Simulation summary

## TaIrGe (space group P-42m)
GAM results
conventional cell volume (Z = 4): 222.1 Å³

## orthorhombic Na₄PdPtTe₄ (space group Pmc2₁, orthorhombic)
r2SCAN+rVV10 results
conventional cell volume: 535.6 Å³
number of atoms in the cell: 20
volume per atom: 26.78 Å³

## trigonal Pb₃S₂Se (space group P3̄m1, trigonal)
MACE-MPA-0 (machine-learned potential) results
conventional cell volume: 169.5 Å³
number of atoms in the cell: 6

## rhombohedral InGa₂BSb₄ (space group R3m, rhombohedral)
HISS results
conventional cell volume (hexagonal axes): 649.1 Å³
number of formula units Z: 3

## orthorhombic TlKS (space group Pnma, orthorhombic)
DFT-r2SCAN results
conventional cell volume (Z = 4): 365.8 Å³

## rhombohedral AlInO₃ (space group R3̄, rhombohedral)
DFT-PBEsol results
conventional cell volume (hexagonal axes): 316.8 Å³
number of formula units Z: 6
volume per atom: 10.56 Å³

## CaYC (space group R3m)
rev-vdW-DF2 results
conventional cell volume (hexagonal axes): 221.2 Å³
number of formula units Z: 3
volume per atom: 24.58 Å³

## Sr2ZnO2Br2 (space group C2/m)
r2SCAN+D3(BJ)-ATM results
conventional cell volume: 302.9 Å³
number of atoms in the cell: 14

## YGa2Al3N6 (space group Cm)
PET-OMat-S (machine-learned potential) results
conventional cell volume (Z = 2): 291.6 Å³
volume per atom: 12.15 Å³

## Ni2AgIn3 (space group Cmmm)
optB88-vdW results
conventional cell volume (Z = 2): 231.6 Å³

## monoclinic ZrO₂ (space group C2/m, monoclinic)
DFT-PBE results
conventional cell volume (Z = 8): 362.4 Å³

## orthorhombic NaTiOF₃ (space group Ama2, orthorhombic)
r2SCANh results
conventional cell volume (24 atoms): 317.5 Å³

## trigonal EuSiCO (space group P3m1, trigonal)
DFT (LDA) results
conventional cell volume: 61.40 Å³
number of formula units Z: 1
volume per atom: 15.35 Å³

## orthorhombic Cs₂CdTe₂ (space group Ibam, orthorhombic)
r2SCAN+rVV10 results
conventional cell volume (20 atoms): 897.4 Å³
volume per atom: 44.87 Å³

## rhombohedral BiSb₃ (space group R3m, rhombohedral)
PET-MAD-S 1.6 (machine-learned potential) results
remark: doubtful: it relaxed to a cell whose proportions differ from the given one's by over 8%
conventional cell volume (hexagonal axes, Z = 3): 398.2 Å³
volume per atom: 33.18 Å³

## trigonal SnSi₅ (space group P3m1, trigonal)
GFN1-xTB (tight binding) results
conventional cell volume (6 atoms): 140.4 Å³

## trigonal CaRe₂O₈ (space group P3̄m1, trigonal)
rVV10 results
conventional cell volume: 176.0 Å³
number of formula units Z: 1

## NaBTiO4 (space group I-4)
PET-OMat-S (machine-learned potential) results
conventional cell volume (14 atoms): 183.0 Å³
volume per atom: 13.07 Å³

## orthorhombic ScTaAlAs (space group Pmmn, orthorhombic)
DFT-r2SCAN results
conventional cell volume (Z = 2): 154.0 Å³

## monoclinic Nb₅In (space group C2/m, monoclinic)
DFT-r2SCAN results
conventional cell volume: 222.7 Å³
number of formula units Z: 2

## TiW (space group Cmmm)
DFT-PBE results
conventional cell volume (Z = 2): 64.64 Å³

## CdZn3O4 (space group P3m1)
DFT-PBE results
conventional cell volume: 107.2 Å³
number of formula units Z: 1

## trigonal HfZrCN (space group P3m1, trigonal)
SevenNet-l3i5 (machine-learned potential) results
conventional cell volume (4 atoms): 50.39 Å³

## chalcopyrite AgInSe₂
DFT (LDA) results
conventional cell volume (Z = 4): 426.8 Å³